First-principles data

According to HSE06, sulfur on the oxygen site complexed with germanium on the gallium site in monoclinic Ga2O3 (remark: Ge_Ga–S_O(+5) may not be converged; the host may rearrange around Ge_Ga–S_O(+5); S_O(+4) may not be converged; the host may rearrange around S_O(+4)) has a binding energy E_b (energy cost of separating the pair) for Ge_Ga (q = +1) + S_O (q = +4) -> (Ge_Ga-S_O) (q = +5) of -1.65 eV. According to HSE06, tantalum on the hafnium site complexed with aluminum on the hafnium site in ferroelectric orthorhombic HfO2 (remark: some electrons of Al_Hf–Ta_Hf(-5) may be the host's own; Al_Hf–Ta_Hf(-5) may not be converged; some electrons of Ta_Hf(-4) may be the host's own) has a binding energy E_b (energy cost of separating the pair) for Al_Hf (q = -1) + Ta_Hf (q = -4) -> (Al_Hf-Ta_Hf) (q = -5) of -0.28 eV. At the HSE06 level, tungsten on the indium site complexed with aluminum on the indium site in bixbyite In2O3 in No. 206 shows a binding energy E_b (energy cost of separating the pair) for Al_In (q = 0) + W_In (q = +3) -> (Al_In-W_In) (q = +3) of 0.18 eV. At the HSE06 level, sodium on the zinc site complexed with nitrogen on the oxygen site in ZnO (zinc oxide) (remark: N_O–Na_Zn(+4) may not be converged; the host may rearrange around N_O(+3); a level of Na_Zn may be missing) shows a binding energy E_b (energy cost of separating the pair) for N_O (q = +3) + Na_Zn (q = -1) + 2 h⁺ -> (N_O-Na_Zn) (q = +4) of 3.14 eV. According to HSE06, a native carbon interstitial complexed with substitutional magnesium in cubic diamond (C) (remark: Mg_C–C_i(+1) has rearranged away from the named sites) has a binding energy E_b (energy cost of separating the pair) for Mg_C (q = +1) + C_i (q = 0) -> (Mg_C-C_i) (q = +1) of 6.64 eV. At the r2SCAN level, F on O's site next to Y on Ti's site in anatase TiO2 in I41/amd shows a binding energy E_b (energy cost of separating the pair) for F_O (q = +1) + Y_Ti (q = 0) -> (F_O-Y_Ti) (q = +1) of 0.39 eV and a binding energy E_b (energy cost of separating the pair) for F_O (q = +1) + Y_Ti (q = -1) -> (F_O-Y_Ti) (q = 0) of 0.48 eV. According to r2SCAN, an oxygen–hafnium divacancy in zircon-type HfSiO4 (remark: the host may rearrange around v_Hf–v_O(+3); v_Hf–v_O(+3) may not be converged; the host may rearrange around v_Hf(+1)) has a binding energy E_b (energy cost of separating the pair) for Va_Hf (q = +1) + Va_O (q = +2) -> (Va_Hf-Va_O) (q = +3) of 1.37 eV. At the HSE06 level, a vacant silicon site complexed with fluorine on the oxygen site in tetragonal ZrSiO4 in No. 141 (remark: F_O–v_Si(+1) can rearrange into a lower defect; the host may rearrange around F_O–v_Si(+1); F_O–v_Si can rearrange into a lower defect; v_Si(0) can rearrange into a lower defect; the host may rearrange around v_Si(0); v_Si can rearrange into a lower defect) shows a binding energy E_b (energy cost of separating the pair) for F_O (q = +1) + Va_Si (q = 0) -> (F_O-Va_Si) (q = +1) of 2.00 eV. At the HSE06 level, antisite nitrogen on the boron sublattice complexed with antisite nitrogen on the boron sublattice in hexagonal BN shows a binding energy E_b (energy cost of separating the pair) for E_F at midgap of 0.08 eV and a binding energy E_b (energy cost of separating the pair) for neutral defects of 0.08 eV. According to HSE06, N on C's site next to a vacancy of C in 3C-SiC in F-43m has a binding energy E_b (energy cost of separating the pair) for E_F at the VBM of -0.89 eV, a binding energy E_b (energy cost of separating the pair) for E_F at midgap of -0.89 eV, a binding energy E_b (energy cost of separating the pair) for E_F at the CBM of 0.54 eV and a binding energy E_b (energy cost of separating the pair) for neutral defects of 0.47 eV. According to HSE06, Hf on Si's site next to interstitial O in beta-Si3N4 in P63/m has a binding energy E_b (energy cost of separating the pair) for E_F at the VBM of 0.94 eV and a binding energy E_b (energy cost of separating the pair) for neutral defects of 1.01 eV. At the HSE06 level, a vacant lanthanum site complexed with strontium on the lanthanum site in rhombohedral perovskite LaAlO3 (remark: Sr_La–v_La(+1) has rearranged away from the named sites; the host may rearrange around Sr_La–v_La(+1); a lower state of Sr_La–v_La(+1) may be missing) shows a binding energy E_b (energy cost of separating the pair) for Sr_La (q = 0) + Va_La (q = +1) -> (Sr_La-Va_La) (q = +1) of 1.29 eV. At the r2SCAN level, silicon on the germanium site complexed with fluorine on the oxygen site in rutile GeO2 shows a binding energy E_b (energy cost of separating the pair) for F_O (q = +1) + Si_Ge (q = 0) -> (F_O-Si_Ge) (q = +1) of 0.11 eV. According to HSE06, hydrogen at an interstitial site complexed with a vacant oxygen site in α-BeO has a binding energy E_b (energy cost of separating the pair) for E_F at the VBM of -1.13 eV and a binding energy E_b (energy cost of separating the pair) for neutral defects of 2.71 eV. According to HSE06, hydrogen at an interstitial site complexed with hafnium on the indium site in monoclinic InGaZnO4 (indium gallium zinc oxide) in No. 10 (ordered arrangement of the alloy atoms) has a binding energy E_b (energy cost of separating the pair) for E_F at the VBM of -0.04 eV, a binding energy E_b (energy cost of separating the pair) for E_F at midgap of -0.04 eV, a binding energy E_b (energy cost of separating the pair) for E_F at the CBM of -0.04 eV and a binding energy E_b (energy cost of separating the pair) for neutral defects of -0.04 eV. At the PBE0 level, Ga on Zr's site next to Ti on Zr's site in monoclinic ZrO2 in P21/c (remark: a level of Ga_Zr–Ti_Zr may be missing) shows a binding energy E_b (energy cost of separating the pair) for Ga_Zr (q = 0) + Ti_Zr (q = 0) -> (Ga_Zr-Ti_Zr) (q = 0) of 0.18 eV, a binding energy E_b (energy cost of separating the pair) for Ga_Zr (q = -1) + Ti_Zr (q = 0) -> (Ga_Zr-Ti_Zr) (q = -1) of 0.14 eV, a binding energy E_b (energy cost of separating the pair) for Ga_Zr (q = -1) + Ti_Zr (q = -1) -> (Ga_Zr-Ti_Zr) (q = -2) of -0.10 eV and a binding energy E_b (energy cost of separating the pair) for Ga_Zr (q = -1) + Ti_Zr (q = -2) -> (Ga_Zr-Ti_Zr) (q = -3) of -0.16 eV.